Computed values

With PET-OMat-S (machine-learned potential), we obtain for Ti2Nb3N5 (P-6m2, no. 187) a shear modulus (Hill average) of 187.0 GPa, a Young's modulus (Hill average) of 461.1 GPa, an elastic constant C11 of 537.9 GPa, an elastic constant C12 of 157.0 GPa, an elastic constant C13 of 127.8 GPa and an elastic constant C33 of 702.1 GPa. Calculations on a vacancy on the O sublattice (V_O) in La2MoO6 (I41/acd, no. 142) (16e site (0.24, 0, 0.25)) with DD-RSH-CAM (remark: further charges may be stable) yield a transition level above valence band (+2/+1) of 3.90 eV and a transition level below conduction band (+2/+1) of 1.24 eV.